DFT results

amorphous Zr65Cu35 by r2SCAN (remark: a learned potential made the glass) -> specific heat capacity in the harmonic approximation at 500 K 0.301 J/g·K, specific heat capacity in the harmonic approximation at 600 K 0.302 J/g·K
Si0.65Mg0.35O1.65 glass by r2SCAN+rVV10 (remark: a learned potential made the glass) -> specific heat capacity in the harmonic approximation at 100 K 0.274 J/g·K, specific heat capacity in the harmonic approximation at 150 K 0.441 J/g·K, specific heat capacity in the harmonic approximation at 200 K 0.579 J/g·K, specific heat capacity in the harmonic approximation at 250 K 0.691 J/g·K, specific heat capacity in the harmonic approximation at 300 K 0.783 J/g·K, specific heat capacity in the harmonic approximation at 400 K 0.917 J/g·K